Calculated properties

Compound	Symmetry	Theory	Result
CaNbO3(OH)	Pc	r²SCAN	net magnetic moment 0.00 μB/formula unit
tetragonal BiPd6Ti	P4/mmm, tetragonal	r2SCAN+rVV10	total magnetization per formula unit 0.00 μB